DFT results

ZrMn6Fe6 (space group No. 8); DFT (r2SCAN); electric field gradient Vzz at Zr -5.12 ×10²¹ V/m²; Zr quadrupolar asymmetry parameter ηQ 0.16; Zr quadrupolar coupling magnitude 21.8 MHz; highest-frequency Zr NQR line 6.50 MHz
TlC6OF5 (space group No. 2); r²SCAN+rVV10; electric field gradient Vzz at Tl 11.7 ×10²¹ V/m²; Tl quadrupolar asymmetry parameter ηQ 0.86; electric field gradient Vzz at O 14.2 ×10²¹ V/m²; O quadrupolar asymmetry parameter ηQ 0.53; O quadrupolar coupling magnitude 8.82 MHz; highest-frequency O NQR line 2.52 MHz